crystal	symmetry	functional	result
Sn2Al3CuCa3	P-62m, #189	r2SCAN	N_3d(E_F) of Ca in states/(eV·Ca atom) 0.18; N_3d(E_F) of Cu in states/(eV·Cu atom) 0.10; N_3p(E_F) of Al in states/(eV·Al atom) 0.22; N_5s(E_F) of Sn in states/(eV·Sn atom) 0.035; N_5p(E_F) of Sn in states/(eV·Sn atom) 0.25
Fe2TaSc	P4/mmm, #123	r2SCAN	N_3d(E_F) of Sc in states/(eV·Sc atom) 0.19; N_5d(E_F) of Ta in states/(eV·Ta atom) 0.14; N_3d(E_F) of Fe in states/(eV·Fe atom) 0.29
IrV2Nb	Ama2, #40	r2SCAN	N_4d(E_F) of Nb in states/(eV·Nb atom) 0.37; N_3d(E_F) of V in states/(eV·V atom) 0.65; N_5d(E_F) of Ir in states/(eV·Ir atom) 0.23
Ce5N4F	C2/m, #12	r2SCAN	N_5d(E_F) of Ce in states/(eV·Ce atom) 0.31; N_4f(E_F) of Ce in states/(eV·Ce atom) 0.73; N_2p(E_F) of N in states/(eV·N atom) 0.026; N_2p(E_F) of F in states/(eV·F atom) 0.012
HfZr2Ni2Pd2As4	Pm	r2SCAN	N_5d(E_F) of Hf in states/(eV·Hf atom) 0.20; N_4d(E_F) of Zr in states/(eV·Zr atom) 0.19; N_3d(E_F) of Ni in states/(eV·Ni atom) 0.13; N_4d(E_F) of Pd in states/(eV·Pd atom) 0.069; N_4s(E_F) of As in states/(eV·As atom) 0.004; N_4p(E_F) of As in states/(eV·As atom) 0.061
BaInSn6	Amm2	r2SCAN	N_5d(E_F) of Ba in states/(eV·Ba atom) 0.47; N_5s(E_F) of In in states/(eV·In atom) 0.13; N_5p(E_F) of In in states/(eV·In atom) 0.33; N_5s(E_F) of Sn in states/(eV·Sn atom) 0.066; N_5p(E_F) of Sn in states/(eV·Sn atom) 0.34
AgPt5Si	P4/mmm, #123	r2SCAN	N_5d(E_F) of Pt in states/(eV·Pt atom) 0.74; N_4d(E_F) of Ag in states/(eV·Ag atom) 0.24; N_3p(E_F) of Si in states/(eV·Si atom) 0.34
InHfSc	I4mm, #107	r2SCAN	N_3d(E_F) of Sc in states/(eV·Sc atom) 0.65; N_5d(E_F) of Hf in states/(eV·Hf atom) 0.70; N_5s(E_F) of In in states/(eV·In atom) 0.015; N_5p(E_F) of In in states/(eV·In atom) 0.41
Pt6Co3La14	P3m1, #156	r2SCAN	N_5d(E_F) of La in states/(eV·La atom) 1.04; N_4f(E_F) of La in states/(eV·La atom) 0.10; N_3d(E_F) of Co in states/(eV·Co atom) 0.47; N_5d(E_F) of Pt in states/(eV·Pt atom) 0.11
BiTeS	C2/m, #12	r2SCAN+rVV10	N_6s(E_F) of Bi in states/(eV·Bi atom) 0.003; N_6p(E_F) of Bi in states/(eV·Bi atom) 0.010; N_5s(E_F) of Te in states/(eV·Te atom) 0.011; N_5p(E_F) of Te in states/(eV·Te atom) 0.094; N_3p(E_F) of S in states/(eV·S atom) 0.014
SnInCu2S4	I-42m, #121	r2SCAN	N_3d(E_F) of Cu in states/(eV·Cu atom) 0.17; N_5s(E_F) of In in states/(eV·In atom) 0.020; N_5p(E_F) of In in states/(eV·In atom) 0.084; N_5s(E_F) of Sn in states/(eV·Sn atom) 0.70; N_5p(E_F) of Sn in states/(eV·Sn atom) 0.037; N_3p(E_F) of S in states/(eV·S atom) 0.41
Hf4NbSn3	I4/mcm	r2SCAN	N_5d(E_F) of Hf in states/(eV·Hf atom) 0.84; N_4d(E_F) of Nb in states/(eV·Nb atom) 1.20; N_5s(E_F) of Sn in states/(eV·Sn atom) 0.012; N_5p(E_F) of Sn in states/(eV·Sn atom) 0.13
Pd2Sc7Te2	Imm2, #44	r2SCAN	N_3d(E_F) of Sc in states/(eV·Sc atom) 1.07; N_4d(E_F) of Pd in states/(eV·Pd atom) 0.11; N_5s(E_F) of Te in states/(eV·Te atom) 0.007; N_5p(E_F) of Te in states/(eV·Te atom) 0.037
CoYAs2	P4/nmm, #129	r2SCAN	N_4d(E_F) of Y in states/(eV·Y atom) 0.55; N_3d(E_F) of Co in states/(eV·Co atom) 0.81; N_4s(E_F) of As in states/(eV·As atom) 0.027; N_4p(E_F) of As in states/(eV·As atom) 0.30
Zr2Co2In	P4/mbm	r2SCAN	N_4d(E_F) of Zr in states/(eV·Zr atom) 0.90; N_3d(E_F) of Co in states/(eV·Co atom) 0.54; N_5s(E_F) of In in states/(eV·In atom) 0.024; N_5p(E_F) of In in states/(eV·In atom) 0.32
ZrMg6Sc	P4/mmm, #123	r2SCAN	N_3d(E_F) of Sc in states/(eV·Sc atom) 0.41; N_4d(E_F) of Zr in states/(eV·Zr atom) 0.61
Nb3Y2Si4	P4_12_12, #92	r2SCAN	N_4d(E_F) of Y in states/(eV·Y atom) 0.36; N_4d(E_F) of Nb in states/(eV·Nb atom) 0.67; N_3p(E_F) of Si in states/(eV·Si atom) 0.091
La4Sr2Sb3N2	I4/mmm, #139	r2SCAN+rVV10	N_4d(E_F) of Sr in states/(eV·Sr atom) 0.059; N_5d(E_F) of La in states/(eV·La atom) 0.54; N_4f(E_F) of La in states/(eV·La atom) 0.044; N_5s(E_F) of Sb in states/(eV·Sb atom) 0.002; N_5p(E_F) of Sb in states/(eV·Sb atom) 0.086; N_2p(E_F) of N in states/(eV·N atom) 0.029
Mn3Ir4Al	Pmmm	r2SCAN	N_3d(E_F) of Mn in states/(eV·Mn atom) 0.41; N_5d(E_F) of Ir in states/(eV·Ir atom) 0.54; N_3p(E_F) of Al in states/(eV·Al atom) 0.044
AlZn4Pt3Sr2	P-4m2, #115	r2SCAN	N_4d(E_F) of Sr in states/(eV·Sr atom) 0.38; N_5d(E_F) of Pt in states/(eV·Pt atom) 0.23; N_3d(E_F) of Zn in states/(eV·Zn atom) 0.011; N_3p(E_F) of Al in states/(eV·Al atom) 0.80
AuNb3Ta3	P-1, #2	r2SCAN	N_5d(E_F) of Ta in states/(eV·Ta atom) 0.84; N_4d(E_F) of Nb in states/(eV·Nb atom) 0.79; N_5d(E_F) of Au in states/(eV·Au atom) 0.21
InCu6Ca12	Im-3, #204	r2SCAN	N_3d(E_F) of Ca in states/(eV·Ca atom) 0.61; N_3d(E_F) of Cu in states/(eV·Cu atom) 0.051; N_5s(E_F) of In in states/(eV·In atom) 0.006; N_5p(E_F) of In in states/(eV·In atom) 1.17
Sn3PdIr2Y3	P-62m, #189	r2SCAN	N_4d(E_F) of Y in states/(eV·Y atom) 0.37; N_5d(E_F) of Ir in states/(eV·Ir atom) 0.43; N_4d(E_F) of Pd in states/(eV·Pd atom) 0.092; N_5s(E_F) of Sn in states/(eV·Sn atom) 0.018; N_5p(E_F) of Sn in states/(eV·Sn atom) 0.29
AlAuSc2	P4/mmm, #123	r2SCAN	N_3d(E_F) of Sc in states/(eV·Sc atom) 0.68; N_5d(E_F) of Au in states/(eV·Au atom) 0.11; N_3p(E_F) of Al in states/(eV·Al atom) 0.25
Rb3Pu2Br8	C2/m	r2SCAN+U	N_6d(E_F) of Pu in states/(eV·Pu atom) 0.067; N_5f(E_F) of Pu in states/(eV·Pu atom) 4.60; N_4p(E_F) of Br in states/(eV·Br atom) 0.039
YScNi	C2/m	r2SCAN	N_4d(E_F) of Y in states/(eV·Y atom) 0.88; N_3d(E_F) of Sc in states/(eV·Sc atom) 0.82; N_3d(E_F) of Ni in states/(eV·Ni atom) 0.25
CaCu8P4	I4/m	r2SCAN	N_3d(E_F) of Ca in states/(eV·Ca atom) 0.16; N_3d(E_F) of Cu in states/(eV·Cu atom) 0.15; N_3p(E_F) of P in states/(eV·P atom) 0.46
TlHo	Pm-3m, #221	r2SCAN	N_5d(E_F) of Ho in states/(eV·Ho atom) 1.01; N_6s(E_F) of Tl in states/(eV·Tl atom) 0.058; N_6p(E_F) of Tl in states/(eV·Tl atom) 0.27
Ba2FeInO6	P4/mmm	r2SCAN+U	N_5d(E_F) of Ba in states/(eV·Ba atom) 0.032; N_3d(E_F) of Fe in states/(eV·Fe atom) 0.083; N_5s(E_F) of In in states/(eV·In atom) 0.003; N_5p(E_F) of In in states/(eV·In atom) 0.016; N_2p(E_F) of O in states/(eV·O atom) 0.71
SrPdIn5	P4/mmm	r2SCAN	N_4d(E_F) of Sr in states/(eV·Sr atom) 0.36; N_4d(E_F) of Pd in states/(eV·Pd atom) 0.18; N_5s(E_F) of In in states/(eV·In atom) 0.079; N_5p(E_F) of In in states/(eV·In atom) 0.32
AlNb2Zr	Cmcm, #63	r2SCAN	N_4d(E_F) of Zr in states/(eV·Zr atom) 1.18; N_4d(E_F) of Nb in states/(eV·Nb atom) 1.03; N_3p(E_F) of Al in states/(eV·Al atom) 0.38
Mn2CrGeN	P-4m2, #115	r2SCAN	N_3d(E_F) of Cr in states/(eV·Cr atom) 0.38; N_3d(E_F) of Mn in states/(eV·Mn atom) 0.34; N_4s(E_F) of Ge in states/(eV·Ge atom) 0.035; N_4p(E_F) of Ge in states/(eV·Ge atom) 0.29; N_2p(E_F) of N in states/(eV·N atom) 0.069